First-principles data

LaInGa in Imma
functional: DFT (r2SCAN)
atomic volume: 27 Å3/atom

monolayer MoS2 on Cr(100)
functional: r²SCAN+rVV10
remark: the sheet didn't stay whole
unrelaxed work of separation W<sub>sep</sub>: 3.222 J/m2
height of the monolayer above the substrate surface: 1.586 angstrom
contact work function: 4.170 eV
ΔE<sub>vac</sub> on adding the sheet: 0.835 eV

Sr2InRhO6 in Fm-3m
functional: DFT (r2SCAN)
unscreened Drude ħω_p: 1.43 eV
lowest plasmon energy: 0.79 eV
extent of the optically clear region above the plasmon energy: 0.35 eV
solar energy absorption of an opaque layer: 79 %
visible light transmittance of a 10 nm film: 81 %
average interband contribution to Im(ε) in the 800–2500 nm range: 1.6

a-Ni<sub>62</sub>Mo<sub>15</sub>N<sub>23</sub> (at.%)
functional: DFT (r2SCAN)
remark: a learned potential made the glass; this method failed its lab check
total thermal conductivity κ at 300 K: 5.42 W m-1 K-1
k<sub>e</sub> (T = 300 K): 4.68 W m-1 K-1
vibrational thermal conductivity at 300 K: 0.74 W m-1 K-1

Zr3Pt4Sb4 in I-42m
functional: HSE06 + spin-orbit coupling
intrinsic electrical conductivity in the a direction divided by the relaxation time at 900 K: 0.0023 ×10¹⁸ per Ω m s
c-axis electrical conductivity per relaxation time σ/τ of the undoped material at 600 K: 1.3e-05 ×10¹⁸ per Ω m s
c-axis electrical conductivity per relaxation time σ/τ of the undoped material at 900 K: 0.0022 ×10¹⁸ per Ω m s

Cs<sub>2</sub>PoI<sub>4</sub> in I4/mmm
functional: r²SCAN+rVV10
atomic volume: 51 Å3/atom

Ba<sub>4</sub>GaSb in Pnma
functional: DFT (r2SCAN)
DOS at the Fermi level (SOC included): 0.10 per eV per atom

LiY27B53 in P-6m2
functional: DFT (r2SCAN)
theoretical density: 4.98 g/cm^3
E<sub>compound</sub> − E<sub>competing</sub> phases: 28 meV per atom
crystal binding energy relative to isolated atoms: 6.03 eV per atom
density of states at the Fermi energy: 0.33 per eV per atom

Rb<sub>4</sub>PbP<sub>2</sub>Se<sub>8</sub> in Ibam
functional: r²SCAN+rVV10
effective mass of electrons along the crystallographic c axis: 0.63 mₑ
electron effective mass m<sub>e</sub>* along the a direction: 0.85 mₑ
electron effective mass along b: 7.6 mₑ

Cu<sub>6</sub>WSiS<sub>8</sub> in P6<sub>3</sub>mc
functional: DFT (r2SCAN)
electron band mass: 6.70 mₑ

C<sub>9</sub>H<sub>13</sub>AgBr<sub>2</sub>N<sub>4</sub>S in P-1
functional: r²SCAN+rVV10
electron m* at 12° relative to [01−1]: 4.9 mₑ
effective mass of conduction electrons along a direction inclined 9° to the reciprocal lattice vector a*: 13 mₑ
electron m* at 13° relative to [011]: 27 mₑ

Ag<sub>8</sub>Al in I4/mmm
functional: HISS
lowest Γ-point phonon frequency excluding acoustic modes (imaginary reported as negative): 79.40 1/cm

HgPbF<sub>6</sub> in R-3
functional: DFT-PBEsol
remark: doubtful
ε(0): 9

K<sub>2</sub>HfBr<sub>2</sub>Cl<sub>4</sub> in C2/m
functional: r²SCAN+rVV10
stiffness coefficient c<sub>11</sub>: 28.7 GPa
stiffness coefficient c<sub>12</sub>: 11.9 GPa
stiffness coefficient c<sub>13</sub>: 12.6 GPa
stiffness coefficient c<sub>22</sub>: 30.7 GPa
stiffness coefficient c<sub>23</sub>: 8.1 GPa
stiffness coefficient c<sub>33</sub>: 23.2 GPa

Cs2PbSbH in P21/m, (010) surface, 11.6 Å film
functional: rMS-RPBEl
E<sub>vac</sub> − E<sub>VBM</sub>: 2.4 eV

Fe2As2O7·2H2O in P21/c
functional: hybrid DFT (HSE06)
calculated minimum direct band gap: 2.50 eV

Ta<sub>2</sub>BS in P6<sub>3</sub>/mmc
functional: DFT (r2SCAN)
stiffness coefficient c<sub>11</sub>: 352 GPa
stiffness coefficient c<sub>12</sub>: 100 GPa
stiffness coefficient c<sub>13</sub>: 137 GPa
stiffness coefficient c<sub>33</sub>: 361 GPa
stiffness coefficient c<sub>44</sub>: 150 GPa

K<sub>2</sub>CrNp<sub>2</sub>S<sub>6</sub> in C2/m
functional: r²SCAN+rVV10
electron effective mass m<sub>e</sub>* along the a direction: 1.8 mₑ
electron effective mass along b: 3.4 mₑ

TbCoO<sub>3</sub> in Pnma
functional: DFT (r2SCAN)
near-Fermi-level density of states (DOS, window half-width ≈ 0.4 eV): 0.400 states/eV per atom
spin polarisation near the Fermi level: -41.93 %
maximum spin magnetic moment on a single atom: 5.953 μ_B

Y<sub>2</sub>C (0001) surface in R-3m
functional: DFT (LDA)
γ<sub>surf</sub>: 0.8 J/m2

Pd<sub>3</sub>Se<sub>4</sub> in Fd-3m
functional: DFT (r2SCAN)
resistivity ρ at 300 K: 57 μΩ cm

ordered Sc<sub>0.25</sub>Ga<sub>0.75</sub>N in Cm, V<sub>N</sub>, 2a site at (0.06, 0, 0.71)
functional: hybrid DFT (HSE06)
remark: further charges may be stable
emission bandwidth at 300 K for electron capture by a center of charge +2: 0.54 eV

MnAs2O7 in P21
functional: r²SCAN+U
magnetic moment per atom: 0.0 μ_B/atom

La6C2NSe3 in C2/m
functional: DFT (r2SCAN)
volume-normalised absorption cross-section of a small spherical particle in water over 400–700 nm: 8.7 μm²/μm³
volume-normalised absorption cross-section of a small spherical particle in water over 700–1350 nm: 5.4 μm²/μm³